Simulation summary

With BLYP, we obtain for Zn₂SO in P4̄m2, tetragonal a unit-cell volume of 66.98 Å³ and a number of formula units Z of 1.

With optB86b-vdW, we obtain for FeRh₂Al₃ in P4/mmm, tetragonal a unit cell volume (Z = 1) of 76.44 Å³ and a volume per atom of 12.74 Å³.

With DFT-r2SCAN, we obtain for Ni₂PdSn₄ in P1, triclinic a unit cell volume of 262.2 Å³ and a number of formula units Z of 2.

With DFT-r2SCAN, we obtain for Y₂Ir₂AlGa₂ in Cm, monoclinic a unit cell volume of 265.6 Å³, a number of formula units Z of 2 and a volume per atom of 18.97 Å³.

With DFT-HSE06, we obtain for HfSnO₄ in P2/c, monoclinic a cell volume V (Z = 2) of 144.7 Å³ and a volume per atom of 12.06 Å³.

Calculations on Li₆HgI₈ in Fm3̄m, cubic with r2SCAN+rVV10 yield a unit cell volume (60 atoms) of 1715 Å³.

Calculations on MgLaPd2Al in P4/nmm with DFT-r2SCAN yield a volume of the unit cell (10 atoms) of 207.3 Å³.

Calculations on ScBi3Al2O9 in C2/m with MACE-MPA-0 (machine-learned potential) yield a volume of the conventional unit cell of 365.0 Å³ and a number of atoms in the cell of 30.